At the r²SCAN+D3(BJ)-ATM+SOC level, GaBaSbF [P4/nmm, No. 129] shows a volume of 24 Å³/atom.
According to r²SCAN shifted to the HSE06 gap, KLiPu2S4 [Cmcm] has a static refractive index n(0) of 2.39, an ion-clamped dielectric constant of 5.73, a 589 nm refractive index of 2.42, a long-wavelength Δn of 0.166, a 589 nm birefringence of 0.118 and a threshold energy for direct absorption of 1 per micrometer of 1.67 eV.
According to r²SCAN+rVV10 shifted to the HSE06 gap, HfK₂SeS₂ [Cmcm, No. 63] has a theoretical absorption onset relative to the band gap of 0.22 eV, a threshold energy for direct absorption of 10 per micrometer of 3.01 eV, a coefficient of direct absorption for 589 nm light of 0.00 per μm and an ideal solar conversion efficiency of a 0.5 micron thick PV cell without phonon-assisted absorption of 9.6 %.
At the GGA-PBEsol level, PtMgGe [F4̄3m, No. 216] shows an E_f of -0.6 eV/atom.
At the r²SCAN level, Ca2Pd6BAs [Pmmn] shows a Pd 4d orbital occupancy per atom of 9.3, an occupied Pd 4d band centre relative to E_F of -3.10 eV, a B 2p orbital occupancy per atom of 2.5, an occupied B 2p band centre relative to E_F of -4.43 eV, an As 4s orbital occupancy per atom of 1.6 and an occupied As 4s band centre relative to E_F of -11.97 eV.
At the r²SCAN level, Mn3C2 [R-3c] shows a R at λ = 450 nm of 51 %, a R at λ = 550 nm of 53 %, a R at λ = 633 nm of 53 % and a R at λ = 650 nm of 53 %.
At the r²SCAN+rVV10 level, C₂₄H₂₄O₂S₆ [P1̄, No. 2] shows a bulk modulus of 12 GPa.
According to r²SCAN, Ca2RhPt3Al4 [P-4m2] has a bulk modulus of 117 GPa.
At the HSE level, AlNiRuNb [I4̄m2, No. 119] (remark: without LO-TO splitting) shows a highest Γ-point phonon frequency of 342 cm-1.
At the r²SCAN+rVV10 level, Laves phase Bi₂K shows a volume of 35 Å³/atom.
According to r²SCAN, AlAgPd₆ [P4/mmm, No. 123] has a DOS(E_F) of 0.93 per eV per atom.
According to HSE06 with spin–orbit coupling, YNbPd2Sn2 [Pmn21] has an undoped electrical conductivity over relaxation time along the c axis at 300 K of 6.7e-05 ×10¹⁸ per Ω m s, an undoped electrical conductivity over relaxation time along the c axis at 600 K of 0.044 ×10¹⁸ per Ω m s and an undoped electrical conductivity over relaxation time along the c axis at 900 K of 0.51 ×10¹⁸ per Ω m s.